{"compound": "Y3Mg3Ag2Al", "space_group": "P-62m", "method": "r2SCAN", "unscreened Drude plasma energy [eV]": 3.82, "minimum unscreened plasma energy over polarizations [eV]": 3.08, "lowest plasmon frequency [eV]": 11.84, "negative of the ratio of the real to the imaginary part of the permittivity at 633 nm": 0.54, "solar absorptance of an opaque sample [%]": 35, "visible transmittance T_vis at a film thickness of 10 nm [%]": 28}
{"compound": "Y3Zr3SbAs5", "space_group": "Cm", "method": "r2SCAN", "average distance d_avg from Sb to the 6 nearest atoms [Å]": 2.955, "average distance d_avg from As to the 6 nearest atoms [Å]": 2.827}
{"compound": "SnGe3C2", "space_group": "P3m1", "system": "at 5 GPa", "method": "PBEsol", "min. optical phonon freq. at Γ (imag. as negative) [cm^-1]": 60.98}
{"compound": "KPr2TaO6", "space_group": "C2/m", "method": "r2SCAN", "K 3p orbital occupancy per atom": 5.9, "potassium 3p band centre (filled states only, valence band top at zero) [eV]": -12.01, "Pr 5d orbital occupancy per atom": 1.2, "praseodymium 5d band centre (filled states only, valence band top at zero) [eV]": -2.25, "Ta 5d orbital occupancy per atom": 2.4, "tantalum 5d band centre (filled states only, valence band top at zero) [eV]": -3.24}
{"compound": "MnRuAs4", "space_group": "P2/m", "method": "MS-PBEl", "theoretical bandgap energy [eV]": 0.00}
{"compound": "Sr3In2P4", "space_group": "Pnnm", "system": "C substituting for P (C_P), Wyckoff position 4g (0.24, 0.57, 0)", "method": "r2SCAN+rVV10 with HSE06 band edges", "no. of unpaired electrons for defect charge 0": 1, "no. of unpaired electrons for defect charge -1": 0.00}
{"compound": "Re6RhB", "space_group": "P-6m2", "method": "r2SCAN", "theoretical bandgap energy [eV]": 0.00}
{"compound": "ThPtSn", "space_group": "F-43m", "system": "(110)-oriented surface, ThPtSn termination above ThPtSn, from the bulk band edges", "method": "r2SCAN", "surface ionization energy [eV]": 3.94}
{"compound": "P-3m1 PtSe2(0001) on Pm-3m RuAl(111)", "method": "r2SCAN+rVV10", "interface separation energy [J m⁻²]": 1.92, "minimum distance across the interface d_min [Å]": 2.29, "contact potential difference (CPD) [eV]": 0.239}
{"compound": "CaNiRuO6", "space_group": "C2", "method": "r2SCAN+U", "d ln μ/d ln V of the magnetic moment μ": 0.08}
{"compound": "Ca5V3O12(O2)", "space_group": "P6_3/m", "method": "r2SCAN", "remark": "In frozen waves, with the same functional and other k-points, the mode nearest to the one at 48 cm⁻¹ lies at 76, so that frequency is doubtful; In frozen waves, with the same functional and other k-points, the mode nearest to the one at 318 cm⁻¹ lies at 299, so that frequency is doubtful", "percentage change in lattice constant a for a volume change of 1%": 0.53, "percent c-axis strain at 1% volumetric strain": -0.06}
{"compound": "SrNb2O6", "space_group": "P21/c", "method": "Boltzmann equation in r2SCAN", "proportion of κ_L due to wave-like phonon tunnelling at 300 K (Boltzmann equation, r2SCAN) [%]": 14.49, "max-to-min anisotropy ratio of the phonon thermal conductivity at 300 K from r²SCAN BTE calculations": 1.43, "minimum over directions of the r2SCAN lattice thermal conductivity (LTC) at 300 K [W/(m·K)]": 3.56, "average relative linewidth ⟨Γ/ω⟩ at 300 K from the r2SCAN phonon Boltzmann equation [%]": 2.22, "isotropic average of the lattice thermal conductivity tensor at 300 K (Boltzmann transport, r2SCAN meta-GGA) [W/(m·K)]": 4.08}